C6H7ClN2O2 (P-1) by r2SCAN+rVV10 shifted to the HSE06 gap -> principal refractive index at 589 nm approximately along b* 1.50, principal refractive index at 589 nm (9° from a) 1.83, n(589 nm) at 9° from c 2.09
GdWN3 (P21/m) by r2SCAN shifted to the HSE06 gap -> principal refractive index at 589 nm (48° from a) 2.66, refractive index for 589 nm light polarised parallel to the b-axis 2.67, n(589 nm) at 28° from c 2.82
Cr2W3O12 (R-3) by r2SCAN+U shifted to the HSE06 gap -> refractive index for 589 nm light polarised normal to the c axis 1.89, index of refraction along c at a wavelength of 589 nm 1.87
PtBr2Cl2 (Cmmm) by r2SCAN+rVV10 shifted to the HSE06 gap -> index of refraction along a at a wavelength of 589 nm 3.04, refractive index for 589 nm light polarised parallel to the b-axis 4.02, index of refraction along c at a wavelength of 589 nm 4.11 [experimental value: PtBr2Cl2 (phase not stated): refractive index = 2.07 (at 589 nm), refractive index = 2.07 (single crystal, at 589 nm, only one index listed)]
thallium yttrium scandium sulfide Tl3Y2ScS6 (C2/m) by r2SCAN+rVV10 shifted to the HSE06 gap -> index of refraction along a at a wavelength of 589 nm 2.80, refractive index for 589 nm light polarised parallel to the b-axis 2.80, refractive index n for 589 nm light polarised normal to (001) 2.94
potassium manganese telluride K2MnTe2 (Ibam) by r2SCAN+rVV10 shifted to the HSE06 gap -> index of refraction along a at a wavelength of 589 nm 2.23, refractive index for 589 nm light polarised parallel to the b-axis 2.24, index of refraction along c at a wavelength of 589 nm 2.37
CaH2At2 (C2/m) by r2SCAN shifted to the HSE06 gap+SOC -> n(589 nm) at 10° from c 1.98, refractive index for 589 nm light polarised parallel to the b-axis 2.06, n(589 nm) nearly ⊥ bc 2.08
RbK2GaI4 (P2/m) by r2SCAN+rVV10 shifted to the HSE06 gap -> n(589 nm) at 30° from c 1.96, principal refractive index at 589 nm (10° from a) 1.98, refractive index for 589 nm light polarised parallel to the b-axis 1.98
sodium tantalum niobium telluride Na2TaNbTe4 (P-6m2) by r2SCAN+rVV10 shifted to the HSE06 gap -> refractive index for 589 nm light polarised normal to the c axis 3.32, index of refraction along c at a wavelength of 589 nm 3.05
potassium silver neptunium selenide K2Ag2NpSe4 (C2/m) by r2SCAN+rVV10 shifted to the HSE06 gap -> refractive index n for 589 nm light polarised normal to (001) 2.58, refractive index at 589 nm for light polarized at 10° to b 2.87, principal refractive index at 589 nm (10° from a) 3.07
EuCm3(PO4)4 (Cm) by r2SCAN shifted to the HSE06 gap -> refractive index for 589 nm light polarised parallel to the b-axis 1.78, n(589 nm) at 34° from c 1.84, principal refractive index at 589 nm (42° from a) 1.89
Cu3PdBr8 (C2/m) by r2SCAN+rVV10 shifted to the HSE06 gap -> n(589 nm) nearly ⊥ bc 2.02, n(589 nm) at 3° from c 3.04, refractive index for 589 nm light polarised parallel to the b-axis 3.60
Sr6YFe(BO3)6 (R-3) by r2SCAN+U shifted to the HSE06 gap -> refractive index for 589 nm light polarised normal to the c axis 1.77, index of refraction along c at a wavelength of 589 nm 1.78
Ba6Co6O16F (Cm) by r2SCAN+U shifted to the HSE06 gap -> principal refractive index at 589 nm (5° from a) 2.49, refractive index for 589 nm light polarised parallel to the b-axis 2.56, refractive index at 589 nm for light polarized nearly perpendicular to the ab plane 2.72
Sr3Ca3SnS8 (R-3m) by r2SCAN+rVV10 shifted to the HSE06 gap -> refractive index for 589 nm light polarised normal to the c axis 2.32, index of refraction along c at a wavelength of 589 nm 2.31
CsCrP2Se6S (C2) by r2SCAN+rVV10 shifted to the HSE06 gap -> refractive index n for 589 nm light polarised normal to (001) 2.53, refractive index for 589 nm light polarised parallel to the b-axis 2.76, index of refraction along a at a wavelength of 589 nm 2.85